Calculated properties

Formula  Space group  Functional  Result
SrNi2In  P63/mmc  r2SCAN  second-order elastic constant C11 139 GPa; second-order elastic constant C12 85.7 GPa; second-order elastic constant C13 18.5 GPa; second-order elastic constant C33 86.7 GPa; second-order elastic constant C44 13.3 GPa
La2Zn3Sn3  Pmmm  r2SCAN  second-order elastic constant C11 99.1 GPa; second-order elastic constant C12 36.4 GPa; second-order elastic constant C13 53.2 GPa; second-order elastic constant C22 92.2 GPa; second-order elastic constant C23 31.4 GPa; second-order elastic constant C33 74.0 GPa
GdOs2B2  Fddd  r2SCAN  second-order elastic constant C11 303 GPa; second-order elastic constant C12 160 GPa; second-order elastic constant C13 201 GPa; second-order elastic constant C22 368 GPa; second-order elastic constant C23 116 GPa; second-order elastic constant C33 271 GPa
Fe3Co  C2/m  r2SCAN  second-order elastic constant C46 -14.1 GPa